Task: estimate the SevenNet-l3i5 (machine-learned potential) result for the lithium iron germanide LiFe6Ge4 (R-3m).
Answer: unit cell volume (hexagonal axes, Z = 3) 428.0 Å³

Q: What does HSEsol give for VZnCd2Ga3 (C2/m)?
A: The cell volume is 241.5 Å³ and the number of atoms in the cell is 14.

Q: What does r2SCAN0 give for spinel CdCr2Se4 (Fd-3m)?
A: The conventional cell volume is 1256 Å³, the number of atoms in the cell is 56 and the volume per atom is 22.42 Å³.

Task: estimate the PET-OMAD-S (machine-learned potential) result for matlockite (PbFCl) (P4/nmm).
Answer: unit-cell volume (Z = 2) 119.1 Å³ and volume per atom 19.86 Å³